DFT results

- NiO4Zn2 (P4122), temperature: 300: Boltzmann equation in the hybrid HSE06 mean lattice thermal conductivity at 300 K by the Boltzmann equation in HSE06 14.71 W/(m K), lattice thermal conductivity in its worst direction at 300 K by the Boltzmann equation in HSE06 14.06 W/(m K), ratio of the best direction's lattice thermal conductivity to the worst's at 300 K by the Boltzmann equation in HSE06 1.14, mean width of the phonons, as a share of their frequency, at 300 K by the Boltzmann equation in HSE06 1.39 %, share of the lattice thermal conductivity that is tunnelling between modes at 300 K by the Boltzmann equation in HSE06 2.70 %